Calculated properties

Ta<sub>9</sub>W<sub>12</sub>SnBi (P4mm, tetragonal) by r²SCAN → cell volume (23 atoms) 407.8 Å³
Cu9Co2Sb (P-3m1) by MACE-MPA-0 (machine-learned potential) (remark: not the ground state) → unit-cell volume (12 atoms) 153.2 Å³